First-principles data

Crystal; Symmetry; System; Method; Remark; Result
CsHfSe2F; #11; -; HSE06; -; "theoretical least direct gap 2.22 eV; theoretical band gap with spin-orbit coupling 2.12 eV; theoretical least direct gap with spin-orbit coupling 2.12 eV"
TlAgCd2S4; #31; -; r2SCAN+rVV10; -; "density 5.49 g/cm³; energy above competing phases 18 meV/atom; cohesive energy 3.05 eV/atom"
hexagonal Ti(0001)/cubic HfO2(110) contact; -; -; r2SCAN+rVV10 with HSE06 band edges; this method failed a lab check: a barrier's change between two metals on one substrate; "electron barrier 0.783 eV; hole barrier 4.65 eV"
SrGe/Ge(110); -; -; r2SCAN; -; interface energy 0.480 J/m²
Li2InGaSe4; #82; +2% axial strain in the [001] direction; DD-r2SCANH; -; theoretical band gap 3.42 eV
C6H8Cl2N4S2; #14; -; r2SCAN+rVV10 shifted to the HSE06 gap; -; "refractive index at long wavelengths 1.91; electronic permittivity 3.64; refractive index at 589 nm 1.98; birefringence at long wavelengths 0.383; birefringence at 589 nm 0.458; Abbe number 15"
Au2NpBr6; #15; -; r2SCAN+rVV10; -; "nearest neighbours (Au–Br) 2.43 Å; nearest neighbours (Np–Br) 2.65 Å"
Ge4Se9; #29; -; r2SCAN+rVV10 and r2SCAN; signs depend on the cell's orientation; "piezoelectric strain coefficient (d15) 9.6 pC/N; piezoelectric strain coefficient (d24) 2.2 pC/N; piezoelectric strain coefficient (d31) -0.4 pC/N; piezoelectric strain coefficient (d32) 0.3 pC/N; piezoelectric strain coefficient (d33) 2.7 pC/N"
monoclinic zirconia; -; substitutional F on the O site neighboring substitutional Sr on the Zr site; r2SCAN; the host may rearrange around F_O–Sr_Zr(+1); transition level above valence band (+1/-1) 0.29 eV
Ra2BiAmO6; #12; -; r2SCAN; -; "nearest neighbours (Am–O) 2.15 Å; nearest neighbours (Bi–O) 2.29 Å; nearest neighbours (Ra–O) 2.88 Å"
chalcopyrite InGaSb2; -; (101) face, terminated by half a layer of Sb over In; r2SCAN+rVV10; -; outer atoms move out from slab middle (Sb) -0.24 Å
Cd4ZnO5; #160; positive charge carriers (holes); r2SCAN+SOC; The undoped crystal's own electrons and holes change the coefficient by 10 μV/K or more up to 10¹⁹ per cm³ at 300 K, up to 10²⁰ at 600 K and up to 10²⁰ at 900 K, and the second set's often at heavier doping and lower temperature too. Those values, of which some even have their sign reversed, hang on the gap, and on giving electrons and holes the same relaxation time. r2SCAN usually makes a gap too narrow; "Seebeck coefficient at 600 K (doping 1e+18 per cm³) -120 μV/K; Seebeck coefficient at 600 K (doping 1e+19 per cm³) -81 μV/K; Seebeck coefficient at 600 K (doping 1e+20 per cm³) 263 μV/K; Seebeck coefficient at 600 K (doping 1e+21 per cm³) 168 μV/K"